First-principles data

crystal  symmetry  method  result
ScMoB<sub>4</sub>  Pbam  r2SCAN+rVV10  unit cell volume 235.7 Å³; number of formula units Z 4; volume per atom 9.820 Å³
HfTi<sub>3</sub>Sn<sub>2</sub>C<sub>2</sub>  P3m1  DFT (r2SCAN)  unit cell volume (8 atoms) 124.2 Å³; volume per atom 15.52 Å³
half-Heusler MgCuSb  F-43m  BEEF-vdW  unit cell volume 248.7 Å³; number of atoms in the cell 12
WC-type HfS  -  DFT (r2SCAN)  unit cell volume 34.24 Å³; number of atoms in the cell 2; volume per atom 17.12 Å³
CsK<sub>4</sub>Br<sub>5</sub>  Pmma  DFT (r2SCAN)  unit cell volume 912.4 Å³; number of formula units Z 2
Ca<sub>3</sub>Si<sub>2</sub>C<sub>2</sub>  Cmcm  hybrid DFT (HSE06)  unit cell volume 573.4 Å³; number of atoms in the cell 28; volume per atom 20.48 Å³
Ru<sub>3</sub>Al  Fm-3m  DFT (PBE)  unit cell volume 224.7 Å³; number of atoms in the cell 16
GeSi<sub>3</sub>O<sub>8</sub>  C2/m  PET-OMat-S (machine-learned potential)  unit cell volume (24 atoms) 202.8 Å³
ScNi<sub>2</sub>Ge  Fm-3m  DFT (r2SCAN)  unit cell volume (16 atoms) 212.6 Å³
LaPdH<sub>3</sub>  Pm-3m  DFT (r2SCAN)  unit cell volume 56.70 Å³; number of formula units Z 1; volume per atom 11.34 Å³
Rb5RhSeO2  P4/mmm  DFT (PBEsol)  unit cell volume 284.0 Å³; number of formula units Z 1
Zn2PCl  P-6m2  SevenNet-l3i5 (machine-learned potential)  unit cell volume (4 atoms) 85.46 Å³